tetragonal Ba₂ScHO₃ (space group P4/nmm) by r²SCAN+rVV10 => net magnetization 0.00 Bohr magnetons per atom
monoclinic Cs₃InP₂ (space group C2/m) by r²SCAN+rVV10 => net magnetization 0.00 Bohr magnetons per atom
triclinic NiVF₆ (space group P1̄) by r²SCAN+U => net magnetization 0.00 Bohr magnetons per atom
orthorhombic LuReB₄ (space group Cmmm) by r2SCAN => net magnetization 0.00 Bohr magnetons per atom
tetragonal ordered LiMg₀.₅Zn₀.₅Sb (space group I4̄2d) by rev-vdW-DF2 => net magnetization 0.00 Bohr magnetons per atom
tetragonal LaIr₂SiAs (space group P4/nmm) by r2SCAN => net magnetization 0.00 Bohr magnetons per atom
Sr2H3I (space group P-3m1) by r2SCAN => net magnetization 0.00 Bohr magnetons per atom
orthorhombic AgMoO₂(AsO₄) (space group Pca2₁) by r²SCANh => net magnetization 0.00 Bohr magnetons per atom
MgIn3 (space group P63/mmc) by PBE => net magnetization 0.00 Bohr magnetons per atom
Y2Pb2Sn (space group P4/mmm) by r2SCAN => net magnetization 0.00 Bohr magnetons per atom
trigonal CaAgUCl₆ (space group P3̄) by r²SCAN+rVV10 => net magnetization 0.33 Bohr magnetons per atom
rhombohedral cesium hexafluoroantimonate (CsSbF₆) (space group R3̄) by r²SCAN+rVV10 => net magnetization 0.00 Bohr magnetons per atom
tetragonal KTlCl₄ (space group I4₁/a) by r2SCAN => net magnetization 0.00 Bohr magnetons per atom
NaAlTe2 (space group I4/mcm) by r²SCANh => net magnetization 0.00 Bohr magnetons per atom
hexagonal V₇CrB₈P₄ (space group P6̄m2) by r²SCAN+rVV10 => net magnetization 0.00 Bohr magnetons per atom
tetragonal CdIn₂SnSe₄ (space group I4̄2m) by r²SCAN+rVV10 => net magnetization 0.00 Bohr magnetons per atom
tetragonal ordered LiSn₀.₅Ge₀.₅O₂ (space group I4̄2m) by r2SCAN => net magnetization 0.00 Bohr magnetons per atom
tetragonal MnCo₂PdN (space group P4/mmm) by PBE => net magnetization 1.32 Bohr magnetons per atom
monoclinic NiBi₆I (space group C2/m) by r²SCAN+rVV10 => net magnetization 0.00 Bohr magnetons per atom
trigonal Sn₂(BO₃)Br (space group P321) by r²SCAN+rVV10 => net magnetization 0.00 Bohr magnetons per atom
cubic potassium telluride (K₂Te) (space group Fm3̄m) by r2SCAN => net magnetization 0.00 Bohr magnetons per atom
HfZrAs2Br2 (space group Pmm2) by r²SCAN+rVV10 => net magnetization 0.00 Bohr magnetons per atom
orthorhombic PrZn₂ (space group Imma) by PBE (remark: 4f moments left out) => net magnetization 0.00 Bohr magnetons per atom
cubic Cs₂NaSbF₆ (space group Fm3̄m) by r2SCAN => net magnetization 0.00 Bohr magnetons per atom
hexagonal SrCa₂(O₂)₃ (space group P6₃/mmc) by r2SCAN => net magnetization 0.00 Bohr magnetons per atom
cubic W₂MoTc (space group Fm3̄m) by r2SCAN => net magnetization 0.00 Bohr magnetons per atom
tetragonal Re₂Al₃Ge (space group P4mm) by PBE => net magnetization 0.00 Bohr magnetons per atom
rhombohedral lutetium carbodiimide (Lu₂(CN₂)₃) (space group R32) by PBE => net magnetization 0.00 Bohr magnetons per atom
orthorhombic HoNiGa₄ (space group Cmcm) by r2SCAN (remark: 4f moments left out) => net magnetization 0.00 Bohr magnetons per atom
VSbO3 (space group R-3) by r²SCAN+rVV10 => net magnetization 0.00 Bohr magnetons per atom
ilmenite-type lithium metaarsenate by r2SCAN => net magnetization 0.00 Bohr magnetons per atom
rhombohedral KNb(BO₃)₂ (space group R3̄) by r2SCAN => net magnetization 0.00 Bohr magnetons per atom